{"formula": "Mo3CrRh11Pt", "sg": "Amm2, #38", "xc": "r²SCAN", "volume of the conventional unit cell [Å³]": 448.3, "number of atoms in the cell": 32}
{"formula": "CoIrZn6", "sg": "Pmm2", "xc": "r²SCAN", "volume of the unit cell (Z = 1) [Å³]": 105.8}
{"formula": "NiIn2Te4", "sg": "R-3m, #166", "xc": "r2SCAN+rVV10", "cell volume (hexagonal axes) [Å³]": 659.2, "number of atoms in the cell": 21}
{"formula": "CoNi2Si6", "sg": "I4/mmm", "xc": "GGA-PBE", "unit cell volume (Z = 2) [Å³]": 235.9, "volume per atom [Å³]": 13.11}
{"formula": "Os3NiSb3As5", "sg": "Pm, #6", "xc": "GGA-PBE", "unit cell volume (Z = 1) [Å³]": 228.3}
{"formula": "La3PSe2", "sg": "C2/m, #12", "xc": "GGA-PBEsol", "conventional cell volume (12 atoms) [Å³]": 324.8, "volume per atom [Å³]": 27.07}
{"formula": "SrZn2P2", "sg": "P-3m1, #164", "xc": "r²SCAN", "volume of the unit cell (Z = 1) [Å³]": 102.6}
{"formula": "zinc-blende CdSe", "xc": "r²SCAN", "unit cell volume [Å³]": 231.8, "number of formula units Z": 4, "volume per atom [Å³]": 28.97}
{"formula": "SiGe", "sg": "P63/mmc", "xc": "GGA-PBEsol", "unit-cell volume [Å³]": 70.54, "number of atoms in the cell": 4, "volume per atom [Å³]": 17.63}
{"formula": "SrCu4Zn8", "sg": "I4/mmm, #139", "xc": "r²SCAN", "unit cell volume [Å³]": 386.9, "number of formula units Z": 2, "volume per atom [Å³]": 14.88}
{"formula": "Ga2AlSb3", "sg": "I-4m2, #119", "xc": "GGA-PBEsol", "volume of the unit cell [Å³]": 345.9, "number of atoms in the cell": 12, "volume per atom [Å³]": 28.82}
{"formula": "K2Mg2AsSb", "sg": "P4mm, #99", "xc": "r2SCAN+SOC", "volume of the unit cell [Å³]": 176.0, "number of formula units Z": 1}
{"formula": "InGaSe2", "sg": "R3m, #160", "xc": "PET-MAD-S 1.6+D3(BJ) (machine-learned potential)", "cell volume (hexagonal axes, 12 atoms) [Å³]": 320.4}
{"formula": "FeNi", "sg": "I4_1/amd, #141", "xc": "r²SCAN", "cell volume [Å³]": 90.16, "number of atoms in the cell": 8, "volume per atom [Å³]": 11.27}
{"formula": "B1 CdO", "xc": "GGA-PBE", "volume of the conventional unit cell (Z = 4) [Å³]": 109.4, "volume per atom [Å³]": 13.68}
{"formula": "Sc2RhZn", "sg": "P4/mmm, #123", "xc": "r²SCAN", "conventional cell volume (Z = 1) [Å³]": 70.08}
{"formula": "Ge2Bi2Se5", "sg": "Cm, #8", "xc": "PET-MAD-S 1.6 (machine-learned potential)", "unit cell volume [Å³]": 505.6, "number of atoms in the cell": 18}
{"formula": "Sr2SCl2", "sg": "R-3m, #166", "xc": "PET-OMat-S+D3(BJ) (machine-learned potential)", "unit-cell volume (hexagonal axes) [Å³]": 440.0, "number of atoms in the cell": 15}
{"formula": "Hg2Al3GaSe4", "sg": "Cm, #8", "xc": "PET-MAD-S 1.6 (machine-learned potential)", "volume of the unit cell [Å³]": 555.8, "number of formula units Z": 2}
{"formula": "Cd4SSeTe2", "sg": "Amm2", "xc": "PET-OMat-S (machine-learned potential)", "conventional cell volume [Å³]": 512.2, "number of formula units Z": 2, "volume per atom [Å³]": 32.01}
{"formula": "Pt3S2O2", "sg": "P4_232, #208", "xc": "GGA-PBEsol", "unit cell volume (Z = 2) [Å³]": 226.3}
{"formula": "Ba2S3", "sg": "I4_1md, #109", "xc": "vdW-DF-cx", "unit cell volume (20 atoms) [Å³]": 553.2}
{"formula": "SrSn2Se5", "sg": "P2_1/m, #11", "xc": "r²SCAN", "cell volume V [Å³]": 1377, "number of formula units Z": 6}
{"formula": "Ti2Pt2NiCuAl2", "sg": "P-4m2, #115", "xc": "GGA-PBEsol", "unit-cell volume [Å³]": 111.5, "number of formula units Z": 1}
{"formula": "Cu4In3Bi", "sg": "Pmm2, #25", "xc": "HSE", "unit-cell volume [Å³]": 156.7, "number of atoms in the cell": 8, "volume per atom [Å³]": 19.59}
{"formula": "Ta2RhNiCu2Al2", "sg": "P-4m2, #115", "xc": "GGA-PBEsol", "unit cell volume (8 atoms) [Å³]": 110.4}
{"formula": "Cu2HfSn", "sg": "Fm-3m", "xc": "r²SCAN", "unit-cell volume (Z = 4) [Å³]": 258.9, "volume per atom [Å³]": 16.18}
{"formula": "chalcopyrite ZnGeAs2", "sg": "I-42d", "xc": "HSE", "unit cell volume [Å³]": 364.3, "number of formula units Z": 4, "volume per atom [Å³]": 22.77}
{"formula": "Sr2Sn2V4WMoO22", "sg": "P1", "xc": "r²SCAN", "cell volume (32 atoms) [Å³]": 468.5, "volume per atom [Å³]": 14.64}
{"formula": "RbIn3C5", "sg": "Amm2", "xc": "GGA-PBE", "unit cell volume [Å³]": 494.5, "number of atoms in the cell": 18}
{"formula": "C15 LaPt2", "sg": "Fd-3m", "xc": "GGA-PBEsol", "cell volume V [Å³]": 465.0, "number of formula units Z": 8, "volume per atom [Å³]": 19.38}
{"formula": "RaAm(CO3)2F", "sg": "R-3m, #166", "xc": "r²SCAN", "unit cell volume (hexagonal axes) [Å³]": 867.2, "number of atoms in the cell": 66}